Computed values

[r²SCAN+SOC] monoclinic ordered Si0.5Ge0.125Sn0.375 (space group P2, #3), +1.2% uniaxial deformation along [001]: N(E) within ~0.2 eV of EF = 0.015 states/eV per atom, energy difference ΔE with respect to the unstrained lattice = 0.948 meV per atom, uniaxial stress (tension positive) = 1.029 GPa
[DFT-r2SCAN] triclinic W2Ga3 (space group P-1, #2), in the V2Ga3 lattice: N(E) within ~0.2 eV of EF = 0.488 states/eV per atom
[BLYP] monoclinic Mo5Ir3Ni2 (space group Cm, #8), at 10 GPa: N(E) within ~0.2 eV of EF = 0.872 states/eV per atom
[DFT-HSE06] tetragonal Nb2RuNi (space group P4/mmm, #123): N(E) within ~0.2 eV of EF = 0.720 states/eV per atom, mean Fermi velocity ⟨vF⟩ = 5.901 10⁵ m/s, VRH shear modulus G = 55.87 GPa, VRH-averaged elastic modulus E = 155.1 GPa, single-crystal elastic constant C11 = 259.6 GPa, single-crystal elastic constant C12 = 200.9 GPa
[DFT-PBEsol] MoRuGe (space group P-6m2): N(E) within ~0.2 eV of EF = 0.368 states/eV per atom, mean Fermi velocity ⟨vF⟩ = 5.235 10⁵ m/s, VRH shear modulus G = 102.0 GPa, VRH-averaged elastic modulus E = 270.0 GPa, single-crystal elastic constant C11 = 448.8 GPa, single-crystal elastic constant C12 = 271.1 GPa
[DFT-PBEsol] YRh3Al2 (space group P6/mmm): N(E) within ~0.2 eV of EF = 0.578 states/eV per atom, VRH shear modulus G = 83.60 GPa, VRH-averaged elastic modulus E = 213.3 GPa, single-crystal elastic constant C11 = 263.9 GPa, single-crystal elastic constant C12 = 83.86 GPa, single-crystal elastic constant C13 = 112.2 GPa
[DFT-PBEsol] (10-11) rhombohedral Au3In3Sb surface (space group R-3, #148), 13.2-Å-thick slab: N(E) within ~0.2 eV of EF = 0.360 states/eV per atom
[DFT-r2SCAN] (010) monoclinic Hf2NbWC4 surface (space group C2/m, #12), 6.3-Å-thick slab: N(E) within ~0.2 eV of EF = 0.415 states/eV per atom
[r²SCAN+rVV10+SOC] C49 HfSi2 (space group Cmcm), +0.5% biaxial strain in the (010) plane: N(E) within ~0.2 eV of EF = 0.227 states/eV per atom, energy difference ΔE with respect to the unstrained lattice = 0.760 meV per atom, average in-plane stress (tensile positive) = 1.572 GPa
[BLYP] tetragonal La2PdCdSb2O2 (space group P-4m2, #115): N(E) within ~0.2 eV of EF = 0.324 states/eV per atom
[DFT-r2SCAN] rhombohedral Co4NiPd3 (space group R-3m, #166): N(E) within ~0.2 eV of EF = 0.982 states/eV per atom, spin polarisation near the Fermi level = -74.34 %, highest spin magnetic moment among all atomic sites = 2.037 μB
[TPSS] hexagonal ZrWCrC (space group P-6m2, #187), in the ZrTaCrC lattice: N(E) within ~0.2 eV of EF = 1.109 states/eV per atom
[revTPSS] tetragonal Ti2NiAu (space group P4mm, #99): N(E) within ~0.2 eV of EF = 0.753 states/eV per atom, mean Fermi velocity ⟨vF⟩ = 2.878 10⁵ m/s
[DFT-PBEsol] L12 MnPt3 (space group Pm-3m): N(E) within ~0.2 eV of EF = 0.820 states/eV per atom, mean Fermi velocity ⟨vF⟩ = 4.039 10⁵ m/s, spin polarisation near the Fermi level = 30.12 %, highest spin magnetic moment among all atomic sites = 3.768 μB [experiment: ordered moment 3.6 μB (Cu3Au type, for Mn, 77 K, atomically ordered)]
[DFT-PBEsol] (110) tetragonal CeSi2 surface (space group I41/amd, #141), 5.7-Å-thick slab (remark: doubtful: the average over energy may be far from the value at the Fermi level itself, and can even change the other way): N(E) within ~0.2 eV of EF = 2.392 states/eV per atom
[DFT (LDA)] monoclinic Ta5Ag3 (space group C2/m, #12), +0.8% equibiaxial strain in (010): N(E) within ~0.2 eV of EF = 0.864 states/eV per atom